Formula; Space group; Method; Result
Li₄NCl; No. 166; PET-OMat-S (machine-learned potential); "volume of the conventional unit cell (hexagonal axes) 228.3 Å³; number of atoms in the cell 18"
cubic AlAs; -; SevenNet-0+D3(BJ) (machine-learned potential); "volume of the conventional unit cell (Z = 4) 182.0 Å³; volume per atom 22.75 Å³"
La₂CSe; No. 166; r2SCAN; unit cell volume (hexagonal axes, Z = 3) 298.6 Å³
Cs2TaBr6; P-3m1; r2SCAN; unit cell volume (9 atoms) 316.9 Å³
Li2BeSnSe4; I-4; r2SCAN; unit cell volume (16 atoms) 368.9 Å³
NbSiC₂; No. 156; PBE; volume of the conventional unit cell (Z = 2) 99.26 Å³
ZnGe₃O₇; No. 5; rigid-ion Morse (force field); volume of the conventional unit cell (Z = 2) 247.8 Å³
NbAl; No. 123; r2SCAN; "conventional cell volume 33.40 Å³; number of atoms in the cell 2"